Computed values

With r²SCAN with hybrid band edges, we obtain for Pr0.6Ga0.4O1.5/Si (remark: a learned potential made the glass; this method failed its lab check; 4f levels left out) a conduction band offset (CBO, barrier for electrons) of 1.51 eV and a valence band offset (VBO, barrier for holes) of 2.455 eV.
With r²SCAN+D4+SOC, we obtain for Ba2Ca2BiTe2Br in I4/mmm, #139 (remark: doubtful) an effective mass of electrons of 0.36 m_e.
With r²SCAN+rVV10, we obtain for Ba2HgS5 (barium mercury sulfide) in Pnma, #62 a stiffness matrix element C11 of 86.4 GPa, a stiffness matrix element C12 of 23.6 GPa, a stiffness matrix element C13 of 30.8 GPa, a stiffness matrix element C22 of 53.6 GPa, a stiffness matrix element C23 of 20.0 GPa and a stiffness matrix element C33 of 55.6 GPa.
Calculations on Ti5Sn3 on 6H-SiC(0001) with DFT-r2SCAN yield an interface energy of 1.61 J/m^2.
Calculations on Mg3Sn3Se2Te4 in C2/m (+1% uniaxial strain along [001]) with DFT-HSE06 yield a computed band-gap energy of 0.33 eV.
Calculations on olivine-type Er2ZnS4 with DFT-r2SCAN yield an electron polaron coupling constant α of 1.69, an electron polaron stabilization energy of 62 meV, a polaron effective mass m*_p (electron) of 0.83 m_e, a hole Fröhlich coupling constant of 1.72, a stabilisation energy of the hole polaron of 63 meV and a polaron-renormalized hole effective mass of 0.92 m_e.
With DFT (LDA), we obtain for ReZrSe4 in Cmmm (on the lattice of ReTiSe4) a mean density of states in a window of roughly ±0.2 eV centred on E_F of 0.901 states/eV per atom.
Calculations on VRe4N3 (vanadium rhenium nitride) in P-6m2, #187 with r²SCAN, with independent particles yield an imaginary part of the film's refractive index at 365 nm of 2.79 and an index of refraction of the film at 365 nm of 3.90.
Calculations on Sc3Mn2IrGe3 (scandium manganese iridium germanide) in Amm2, #38 with DFT-r2SCAN yield a modulus of elasticity in shear of 72.4 GPa, a Young modulus of 178 GPa, a Poisson's ratio of 0.23, a density of 7.10 g/cm³, a bulk modulus of 110 GPa and a universal anisotropy index A^U of 0.09.
With DFT-PBEsol, we obtain for Y4O (yttrium oxide) in Pm-3m, #221 a lowest optical phonon frequency at Γ (imaginary shown as negative) of 145.9 1/cm, a λ_ep of 0.691 and an electron mean free path at 300 K of 2.482 nm.
Calculations on Na3Sc2AlO6 (sodium scandium aluminum oxide) in C2/m, #12 with r²SCAN+SOC yield an energy separation of the spin-split valence bands of 0.00 meV, a linear-in-k valence-band spin-splitting parameter of 0.00 eV Å, an energy separation of the spin-split conduction bands of 0.00 meV and a conduction-band spin-splitting coefficient α of 0.00 eV Å.
With DFT-r2SCAN, we obtain for LaCu3Al5 intermetallic in Cmcm, #63 a lanthanum 5d occupation number per atom of 2.1, a DOS-weighted average of E − E_F over occupied La 5d states of -2.08 eV, a lanthanum 4f occupation number per atom of 0.2, a DOS-weighted average of E − E_F over occupied La 4f states of -1.58 eV, a copper 3d occupation number per atom of 9.7 and a DOS-weighted average of E − E_F over occupied Cu 3d states of -4.02 eV.
Calculations on gallium at the aluminum position in Al2(CN2)3 in R-3c, #167 (host decomposition products as atomic reservoirs) with r²SCAN with HSE06 band edges yield an E_form (E_F at midgap) of 0.62 eV.
With DFT-r2SCAN, we obtain for CaPt2Ga2 in I4/mmm a modulus of elasticity in shear of 46 GPa and a Young modulus of 121 GPa.
With DFT-HSE06, we obtain for MgCrO4 (magnesium chromium oxide) in Cmcm, #63 a computed direct band gap of 3.87 eV.
With r²SCAN+rVV10, we obtain for amorphous In76Zn24 oxide (remark: a learned potential made the glass) a density of 6.65 g/cm³.
With DFT-HSE06, we obtain for Ga4B6O15 in R3, #146 an optical permittivity ε_opt of 2.71, a refractive index n of 1.64, a double refraction of 0.062, a normal-incidence reflectance below the band gap of 0.059 and a high-frequency polarizability α_∞ of 23.1 Å³ per formula unit.
With DFT-r2SCAN, we obtain for SrZn5 intermetallic in P6/mmm, #191 a modulus of elasticity in shear of 37 GPa and a Young modulus of 93 GPa.
With DFT-r2SCAN, we obtain for Zr3Rh2Pd intermetallic in Cmmm, #65 an unscreened Drude plasma frequency ħω_p of 5.79 eV, a minimum principal-axis bare plasma energy ħω_p,min of 5.00 eV, a lowest plasmon energy of 11.56 eV, a plasmonic figure of merit −ε′/ε″ at 633 nm of 0.59, a solar absorptance α_s (opaque) of 37 % and a T_lum (film thickness 10 nm) of 45 %.
Calculations on Fr2CsK3Cl6 (francium cesium potassium chloride) in C2/m, #12 with DFT-r2SCAN yield a cell volume per atom of 37.5 Å^3/atom.
With r²SCAN with HSE06 band edges, we obtain for a boron vacancy defect in BaBiBS4 in C2/m, #12 (under the most favorable growth conditions for the defect) a formation energy in the +3 charge state with the Fermi level at the valence band maximum of -3.04 eV, a formation energy in the +2 charge state with the Fermi level at the valence band maximum of -2.01 eV, a formation energy in the +1 charge state with the Fermi level at the valence band maximum of -0.97 eV, a formation energy in the -1 charge state with the Fermi level at the valence band maximum of 2.32 eV, a formation energy in the -2 charge state with the Fermi level at the valence band maximum of 4.43 eV and a formation energy in the -3 charge state with the Fermi level at the valence band maximum of 5.90 eV.
Calculations on Mg2Pt2Ga3 in C2/m with DFT-r2SCAN (remark: metallic, and in good metals electrons carry most of the heat) yield a K/G of 2.16, a v_l of 4.41 km/s, a transverse acoustic velocity of 2.36 km/s, an average elastic wave velocity v_m of 2.63 km/s, a Debye characteristic temperature of 305 K and a glass limit of κ_lat of 0.77 W/(m K).
Calculations on trigonal HfTe2(0001)/tetragonal Ca4As2O(101) with r²SCAN+rVV10 with HSE06 band edges (remark: this method failed a lab check: a barrier's change between two metals on one substrate) yield a Schottky barrier Φ_n of 1.71 eV and a Schottky barrier Φ_p of 0.153 eV.
Calculations on FeTaO4 (iron tantalum oxide) in P2/c, #13 with r²SCAN+U yield a stiffness matrix element C44 of 88.0 GPa, a stiffness matrix element C55 of 115 GPa, a stiffness matrix element C66 of 85.4 GPa, a stiffness matrix element C15 of -11.3 GPa, a stiffness matrix element C25 of -16.0 GPa and a stiffness matrix element C35 of -24.3 GPa.